When YScS2 (R3m) is calculated with DFT (r2SCAN), the interband ε2 (3 eV) is 1.8 and the interband ε2 (5 eV) is 5.9.

We ran DFT (r2SCAN) on NaCl-type yttrium monosulfide and found that its interband ε2 (3 eV) is 1.1 and its interband ε2 (5 eV) is 2.8.

When tetragonal Zn$_9$Pt$_2$Sr (I4$_1$/amd) is calculated with DFT (r2SCAN), the interband ε2 (0.5 eV) is 127, the interband ε2 (0.75 eV) is 79, the interband ε2 (1 eV) is 50, the interband ε2 (1.25 eV) is 27, the interband ε2 (1.5 eV) is 25 and the interband ε2 (2 eV) is 19.

We ran DFT (r2SCAN) on orthorhombic InPtLa$_2$ (Cmcm) and found that its interband ε2 (0.5 eV) is 71, its interband ε2 (0.75 eV) is 53, its interband ε2 (1 eV) is 33, its interband ε2 (1.25 eV) is 24, its interband ε2 (1.5 eV) is 19 and its interband ε2 (2 eV) is 14.

When tetragonal Al$_2$CuSe$_4$ (P$\bar{4}$2m) is calculated with DFT (r2SCAN), the interband ε2 (3 eV) is 0.53 and the interband ε2 (5 eV) is 7.1.

When cubic In$_2$PtPd (Fm$\bar{3}$m) is calculated with DFT (r2SCAN), the interband ε2 (0.5 eV) is 33, the interband ε2 (0.75 eV) is 7.4, the interband ε2 (1 eV) is 3.8, the interband ε2 (1.25 eV) is 2.5, the interband ε2 (1.5 eV) is 1.7 and the interband ε2 (2 eV) is 5.8.

When TiRh2Cu (P4/mmm) is calculated with DFT (r2SCAN), the interband ε2 (3 eV) is 23 and the interband ε2 (5 eV) is 7.6.

When tetragonal InPt$_{12}$Hf$_3$ (P4/mmm) is calculated with DFT (r2SCAN), the interband ε2 (0.5 eV) is 20, the interband ε2 (0.75 eV) is 18, the interband ε2 (1 eV) is 15, the interband ε2 (1.25 eV) is 19, the interband ε2 (1.5 eV) is 24 and the interband ε2 (2 eV) is 42.

We ran DFT (r2SCAN) on orthorhombic InRhBa (Pnma) and found that its interband ε2 (0.5 eV) is 44, its interband ε2 (0.75 eV) is 34, its interband ε2 (1 eV) is 27, its interband ε2 (1.25 eV) is 23, its interband ε2 (1.5 eV) is 26 and its interband ε2 (2 eV) is 20.

We ran r2SCAN+rVV10 on rhombohedral bismuth antimonide (R3m) and found that its interband ε2 (3 eV) is 9.5 and its interband ε2 (5 eV) is 3.5.

We ran DFT (r2SCAN) on Pd5Au2Te (I4/mmm) and found that its interband ε2 (0.5 eV) is 45, its interband ε2 (0.75 eV) is 29, its interband ε2 (1 eV) is 33, its interband ε2 (1.25 eV) is 35, its interband ε2 (1.5 eV) is 34 and its interband ε2 (2 eV) is 22.

When tetragonal PdRuY$_2$ (P4/mmm) is calculated with DFT (r2SCAN), the interband ε2 (0.5 eV) is 65, the interband ε2 (0.75 eV) is 34, the interband ε2 (1 eV) is 22, the interband ε2 (1.25 eV) is 19, the interband ε2 (1.5 eV) is 15 and the interband ε2 (2 eV) is 13.